Calculated properties

When NaCl-type MgSe is calculated with r2SCANh, the calculated minimum vertical gap between the valence and conduction bands is 3.99 eV, the density is 4.20 g/cc and the energy above the convex hull of competing phases is 11 meV atom⁻¹. Measurements on it find a density of 4.21 g/cm³ (rock salt). Measurements on MgSe (zinc blende, F-43m) find a band gap of 4.05 eV (300 K).
When Br5RbSr2 (space group I4/mcm, tetragonal) is calculated with DFT-HSE06, the calculated minimum vertical gap between the valence and conduction bands is 5.65 eV.
When VO (space group R3m) is calculated with r2SCAN+U, the formation energy per atom is -2.0 eV/atom. As measured, VO (face-centred cubic, Fm-3m) has a formation enthalpy of -431.8 kJ/mol (298 K).
When Al2AsP (space group P-4m2, tetragonal) ((1,1) superlattice) is calculated with PET-OMAD-S (machine-learned potential), the orientation-averaged phonon thermal conductivity at room temperature is 47.99 W/mK, the in-plane (⊥ c) lattice thermal conductivity at room temperature is 50.15 W/mK, the c-axis lattice thermal conductivity at room temperature is 43.67 W/mK and the Tr(κ_L)/3 at room temperature with zero isotopic mass variance is 47.99 W/mK.
When Nb2Ta (space group I4/mmm, tetragonal) is calculated with MACE-MPA-0 (machine-learned potential) (remark: without LO-TO splitting), the highest optical phonon frequency at Γ is 180 1/cm.
We ran PET-OMAD-S (machine-learned potential) on CSi7 (space group P-4m2) and found that its atomic volume is 17 Å^3/atom.
When RbSe3Ta (space group Cmc21, orthorhombic) is calculated with HSEsol, the calculated electronic band gap is 0.2 eV.
When Cr4N5Sc (space group I4/m, tetragonal) is calculated with r2SCAN+rVV10, the density is 5.77 g/cc and the cohesion energy is 5.51 eV/atom.
When Zr2ZnGa3Al2 (space group I4mm) is calculated with DFT-r2SCAN, the formation energy per atom is -0.5 eV/atom.
We ran an independent-particle absorption spectrum (r2SCAN, shifted to HSE06's gap) on Ca3Ge3Te2S4 (space group P-3m1) and found that its ε_∞ (IPA) is 15.67, its independent-particle birefringence Δn in the long-wavelength limit is 0.233, its n(0) (IPA) is 3.96, its spread in the absorption edge across light polarizations is 0.55 eV and its calculated optical absorption edge minus bandgap is 0.04 eV.
When Br3CsMo (space group C2/c, monoclinic) is calculated with r2SCAN+U, the formation energy per atom is -1.3 eV/atom.
When Ba2P4Ru3Zn (space group P42/mcm, tetragonal) is calculated with DFT-HSE06, the calculated electronic band gap is 0.0 eV.
We ran DFT-r2SCAN on rock-salt LaS (space group Fm-3m, cubic) and found that its magnetic moment per atom is 0.0 μ_B/atom.
When Mn3NiBi3 (space group R3m) is calculated with DFT-r2SCAN, the magnetic moment per atom is 1.7 μ_B/atom.
We ran PET-OMat-S (machine-learned potential) on InN6Sc2Y3 (space group Cm, monoclinic) (shear strain of +4.5% between the [100] and [010] directions) and found that its strain-induced change in total energy is 7.597 meV atom⁻¹ and its shear stress τ is 4.029 GPa.
When the neutral magnesium vacancy (V(Mg)) (next to 3 S and 1 Se) in Mg2S4SeZn3 (space group Cm, monoclinic) (relative to the pure elements, supercell of 30 atoms) is calculated with r2SCAN+D4 (remark: doubtful: it includes the strain energy of another functional's geometry), the energy of formation is 6.2 eV.